At the DFT (r2SCAN) level, Zn₃IrSr₄ (space group Pmm2) shows an energy above hull (E_hull) of 27 meV per atom, a crystal binding energy relative to isolated atoms of 2.59 eV atom⁻¹, an electronic density of states at the Fermi level N(EF) of 0.62 per eV per atom, a γ_band of 11.68 mJ/(mol K²), a density ρ of 5.19 g/cm³ and a formation enthalpy with spin-orbit coupling of -0.243 eV atom⁻¹.